First-principles data

At the r2SCAN meta-GGA level, ZrTi₂Ga₄ (No. 139) shows a density of states at the Fermi level of 0.62 per eV per atom.
At the r2SCAN meta-GGA level, YFeSi (No. 62) shows a density of states at the Fermi level of 0.39 per eV per atom.
According to r²SCAN+rVV10, Sr₄GaBi₄ (No. 137) has a density of states at the Fermi level of 0.44 per eV per atom.
According to r2SCAN meta-GGA, Ca₂Ni₁₂Si₇ (No. 174) has a density of states at the Fermi level of 0.57 per eV per atom.
At the r2SCAN meta-GGA level, Ba₄SrIn (No. 123) shows a density of states at the Fermi level of 0.44 per eV per atom.
According to r2SCAN meta-GGA, YRuGe₂ (No. 11) has a density of states at the Fermi level of 0.32 per eV per atom.
According to r²SCAN+rVV10, Sr₃CaY₃Se₈ (No. 166) has a density of states at the Fermi level of 0.21 per eV per atom.
At the r2SCAN meta-GGA level, La₂PtCu (No. 38) shows a density of states at the Fermi level of 0.95 per eV per atom.
According to r2SCAN meta-GGA, Ca₅In₂Sb (No. 140) has a density of states at the Fermi level of 0.68 per eV per atom.
At the r2SCAN meta-GGA level, HfCoCu (No. 63) shows a density of states at the Fermi level of 0.73 per eV per atom.
According to r²SCAN+U, Ag₂FeF₆ (No. 12) has a density of states at the Fermi level of 0.44 per eV per atom.
According to r2SCAN meta-GGA, MgAg3Ga (P21/c) has a density of states at the Fermi level of 0.27 per eV per atom.
According to r2SCAN meta-GGA, Zr₅Ga₂C₃ (No. 166) has a density of states at the Fermi level of 0.26 per eV per atom.
At the r2SCAN meta-GGA level, Y₂RhIn₃ (No. 25) shows a density of states at the Fermi level of 0.51 per eV per atom.
According to r2SCAN meta-GGA, Ba₂Al₂Ge₂P (No. 12) has a density of states at the Fermi level of 0.55 per eV per atom.
At the r²SCAN+rVV10 level, ordered RuBr₀.₅Cl₂.₅ (No. 59) shows a density of states at the Fermi level of 0.58 per eV per atom.
According to r2SCAN meta-GGA, BaAg₇Al₅ (No. 44) has a density of states at the Fermi level of 0.27 per eV per atom.
According to r2SCAN meta-GGA, SrVGe₃ (No. 194) has a density of states at the Fermi level of 0.38 per eV per atom.
According to r2SCAN meta-GGA, Pt₄Zn (No. 87) has a density of states at the Fermi level of 1.00 per eV per atom.
At the r2SCAN meta-GGA level, CuAuSn₆ (No. 12) shows a density of states at the Fermi level of 0.47 per eV per atom.
According to r2SCAN meta-GGA, Pd14AgTe (Amm2) has a density of states at the Fermi level of 1.15 per eV per atom.
At the r2SCAN meta-GGA level, Hf₃Rh₄Zn (No. 123) shows a density of states at the Fermi level of 0.61 per eV per atom.
At the r2SCAN meta-GGA level, Ti₂Cu₂Zn (No. 65) shows a density of states at the Fermi level of 0.63 per eV per atom.
According to r²SCAN+rVV10, La4SnSe2S (Imma) has a density of states at the Fermi level of 0.40 per eV per atom.